First-principles data

## S in #148, under 1.5 GPa pressure
HSE06+D3 results
remark: doubtful
electron band mass: 0.93 m_0

## WIn₂Ba₃O₉ in #164
r2SCAN with spin–orbit coupling results
magnitude of the valence-band spin splitting: 0.00 meV
α (VB spin splitting): 0.00 eV Å
conduction-band spin splitting: 0.00 meV
conduction-band spin-splitting constant α: 0.00 eV Å